MoO3 (space group Pna21), absolute temperature 300 K
functional: r2SCAN
Λ_median of heat-carrying phonons: 6.1 nm
median group velocity of heat-carrying phonons: 2.8 km/s
median heat-carrier lifetime: 2.3 ps

Sc3GaO (space group P63/mmc), (10-10) surface plane, 15.8 Å thick layer
functional: SevenNet-l3i5 (machine-learned potential)
surface energy γ: 1.1 J/m^2

Sr3V2O6 (space group P-1)
functional: r2SCAN+U and PBEsol+U
static dielectric constant ε0: 17

C14H15NO2S2 (space group P21)
functional: r2SCAN+rVV10
electron density-of-states effective mass: 14 m_e
effective density of states in the conduction band at 300 K: 1.4e+21 per cm³
CB1–CB2 separation: 0.00 eV
hole effective mass: 20 m_e
density of states effective mass of holes: 11 m_e
effective valence band density of states (300 K): 9e+20 per cm³

DyMgSn (space group I4/mmm)
functional: r2SCAN
a-axis resistivity at 300 K: 20 μΩ-cm
c-axis resistivity at 300 K: 51 μΩ-cm

BaAg2TiF8 (space group P2/m), +0.75% biaxial strain in the (100) plane
functional: r2SCAN
cell volume per atom: 16 Å³/atom

H4MnO2Cl2 (space group C2/m), +1.5% uniaxial strain parallel to [001]
functional: mBJ
remark: not the ground state
net magnetic moment μ: 0.6 μB/atom

BaNiSi (space group Pnma)
functional: r2SCAN
density of states at the Fermi level: 0.64 per eV per atom

Zn3Te2Se (space group Cc), interstitial H
functional: HSE06
ε(+/-) − Ev: 1.17 eV
Ec − ε(+/-): 1.06 eV

P42/nmc HgI2(001) on Fmmm Cs2P3(111)
functional: r2SCAN+rVV10
ideal work of separation (W_sep): 0.292 J/m^2
minimum interfacial distance: 3.70 Å
dipole-induced potential shift at the interface: 2.02 eV

LuFeO3 (space group P63cm)
functional: r2SCAN
heat of formation: -2.8 eV/atom

TaAlB (space group Cmcm)
functional: r2SCAN
average QTAIM charge of Ta: 0.68 e
average QTAIM charge of Al: 0.54 e
average QTAIM charge of B: -1.22 e

ReFe2Al (space group F-43m)
functional: r2SCAN-L
cell volume per atom: 13 Å³/atom

BiScTe3 (space group R3m), negative charge carriers (e⁻)
functional: HSE06 + spin-orbit coupling
thermopower at 600 K for a doping level of 1e+19 cm⁻³: -81 uV/K
thermopower at 600 K for a doping level of 1e+20 cm⁻³: -100 uV/K

Nb2TcSe (space group P4/nmm), (0 0 1) surface plane
functional: r2SCAN
surface energy γ: 0.1 J/m^2

titanite-type CaGe2O5 (space group C2/c), N_O, Wyck. 8f, x/a = 0.19, y/b = 0.44, z/c = 0.93
functional: r2SCAN with HSE06 band edges
ZPL position for electron capture by a center of charge 0: 2.51 eV
lattice reorganization energy λ (e⁻ capture, initial q = 0): 1.39 eV
mean phonon energy ħω for electron capture at q = 0: 57 meV
lower-bound Huang-Rhys factor for capture of an electron by the defect with charge 0: 24.4
classical electron capture barrier for charge state 0: 0.23 eV
luminescence band maximum for radiative capture of an electron by the defect with charge 0: 1.12 eV

Ga2Se5 (space group I4/m)
functional: r2SCANh
net magnetic moment μ: 0.0 μB/atom

RaCaScBiO6 (space group F-43m)
functional: HSE06
remark: doubtful
orientationally averaged effective hole mass (harmonic average): 1.206 m_e

xenotime-type ScPO4, Sc_i
functional: r2SCAN with HSE06 band edges
ε(3+/2+) − Ev: 3.68 eV
Ec − ε(3+/2+): 3.02 eV
ε(2+/+) − Ev: 4.37 eV
Ec − ε(2+/+): 2.32 eV
ε(+/0) − Ev: 4.84 eV
donor ionization energy (+/0): 1.86 eV

Al2SeSI2 (space group P-1)
functional: rVV10
remark: doubtful: it relaxed to a cell whose proportions differ from the given one's by over 8%
minimum optical phonon frequency ω_min at the Γ point (imaginary modes negative): 30.46 cm⁻¹

Hf4MnIn3 (space group P4/mmm)
functional: r2SCAN
imaginary part of the interband dielectric function at 3 eV: 16
imaginary part of the interband dielectric function at 5 eV: 11

PbO/MoTe2 vdW heterojunction
functional: HSE06 with r2SCAN's spin-orbit shift
calculated bandgap of MoTe2: 1.37 eV
calculated bandgap of PbO: 3.56 eV

MnAu2F8 (space group P21/c)
functional: r2SCAN+U
modulus of elasticity in shear: 12.0 GPa
Young's modulus (Y): 30.4 GPa
lateral contraction ratio ν: 0.27
ρ_calc: 6.15 g/cm³
bulk modulus of elasticity: 21.3 GPa
AU: 1.5

La4Sn2I3 (space group P-3m1)
functional: isotropic Eliashberg theory in r2SCAN
isotropic Eliashberg Tc (r2SCAN): 0.0 K